Calculated properties

With r2SCAN, we obtain for LaNiPO (P4/nmm) a cell volume of 132.6 Å³ and a number of formula units Z of 2.
With r2SCAN, we obtain for monoclinic Cd3SbClI2 (Pm) a cell volume (Z = 1) of 269.2 Å³.
With r2SCAN, we obtain for monoclinic La10Bi5I2 (Cm) a cell volume (34 atoms) of 1135 Å³.
With r2SCAN+rVV10, we obtain for orthorhombic BaSrTa2O4N2 (Pmma) a volume of the unit cell of 267.6 Å³, a number of formula units Z of 2 and a volume per atom of 13.38 Å³.
Calculations on NbMo6 (Fmmm) with PET-OMAD-S (machine-learned potential) yield a unit cell volume (Z = 4) of 436.9 Å³ and a volume per atom of 15.60 Å³.
Calculations on rhombohedral EuMgS2 (R-3m) with PBE yield a volume of the unit cell (hexagonal axes) of 259.2 Å³, a number of atoms in the cell of 12 and a volume per atom of 21.60 Å³.
With PBEsol+D3(BJ), we obtain for GaBNAs (P-6m2) a unit-cell volume of 61.19 Å³, a number of atoms in the cell of 4 and a volume per atom of 15.30 Å³.
Calculations on tetragonal IrMn (P4/mmm) with PBEsol yield a volume of the conventional unit cell (2 atoms) of 25.33 Å³.
With r2SCAN, we obtain for tetragonal Y2SiS (I41/amd) a unit cell volume of 372.3 Å³ and a number of formula units Z of 4.
Calculations on trigonal Pt3P2S8 (P-3m1) with HSE06 yield a unit cell volume of 348.4 Å³, a number of atoms in the cell of 13 and a volume per atom of 26.80 Å³.
Calculations on AgIn2BiS2 (I-4m2) with r2SCAN yield a unit cell volume of 345.9 Å³, a number of formula units Z of 2 and a volume per atom of 28.82 Å³.
With r2SCAN+rVV10, we obtain for K2Tl2Al3F13 (P21/m) a cell volume V (Z = 2) of 589.6 Å³.
With PBEsol, we obtain for ordered Hf0.5Zr0.5O2 (P-4m2) a unit cell volume (6 atoms) of 65.80 Å³ and a volume per atom of 10.97 Å³.
With WC, we obtain for orthorhombic Ba2CdBiAs (Cmc21) a unit cell volume of 700.3 Å³, a number of formula units Z of 4 and a volume per atom of 35.01 Å³.
Calculations on trigonal LuMn2O6 (P-31m) with optB88-vdW yield a unit cell volume of 98.91 Å³ and a number of atoms in the cell of 9.
Calculations on In3AlP3Bi (Pm) with PBEsol yield a conventional cell volume of 214.1 Å³ and a number of atoms in the cell of 8.
With vdW-DF-cx, we obtain for m-zirconium dioxide a cell volume (12 atoms) of 140.1 Å³.
Calculations on tetragonal BaYCu2O5 (P4/mmm) with r2SCAN yield a unit cell volume (9 atoms) of 111.3 Å³ and a volume per atom of 12.37 Å³.
Calculations on YMnFeSi2 (I-4m2) with r2SCAN yield a unit cell volume (Z = 2) of 159.1 Å³ and a volume per atom of 15.91 Å³.
Calculations on orthorhombic CsTlPb2Cl6 (Amm2) with r2SCAN+rVV10 yield a unit cell volume of 674.6 Å³ and a number of formula units Z of 2.
With r2SCAN, we obtain for La3CuSnSe7 (P63) a unit cell volume (24 atoms) of 640.7 Å³.
With r2SCAN+U, we obtain for monoclinic LiCa4MnRu2O12 (P21/c) a unit cell volume (40 atoms) of 440.4 Å³.
With PBE+U, we obtain for Gd4CuCoO8 (Cmmm) a volume of the unit cell of 354.8 Å³, a number of formula units Z of 2 and a volume per atom of 12.67 Å³.
Calculations on orthorhombic Ir8Si (Cmmm) with r2SCAN yield a cell volume of 259.2 Å³, a number of formula units Z of 2 and a volume per atom of 14.40 Å³.